DFT results

tetragonal KLa4AlTi2O12 in P4/mmm / B3LYP / total magnetic moment per atom: 0.00 μ_B/atom
orthorhombic Ca2CoFe2N3 in Fddd / DFT-r2SCAN (remark: the magnetic order is undecided) / total magnetic moment per atom: 0.25 μ_B/atom
tetragonal Co2Ni9Pd in P4/mmm / DFT-r2SCAN / total magnetic moment per atom: 0.91 μ_B/atom
Sc3MnAl3Ge2 in P-62m / DFT-r2SCAN / total magnetic moment per atom: 0.00 μ_B/atom
Y2Co17C in C2/m / DFT-r2SCAN / total magnetic moment per atom: 1.43 μ_B/atom
hexagonal Ca5Ni9P7 in P-6 / r2SCAN+rVV10 / total magnetic moment per atom: 0.00 μ_B/atom
AlVCl4I2 in C2/m / DFT-HSE06 / total magnetic moment per atom: 0.25 μ_B/atom
monoclinic Zr2CuGe in P21/m / DFT-r2SCAN / total magnetic moment per atom: 0.09 μ_B/atom
Y5ScAg4 in P4/mmm / DFT-r2SCAN / total magnetic moment per atom: 0.00 μ_B/atom
AcBi2 in Cmcm / r2SCAN+rVV10 / total magnetic moment per atom: 0.00 μ_B/atom
monoclinic Na2YPuO4 in P2/m / r2SCAN+U / total magnetic moment per atom: 0.00 μ_B/atom
Sc3AsSe6 in C2 / r2SCAN+rVV10 / total magnetic moment per atom: 0.00 μ_B/atom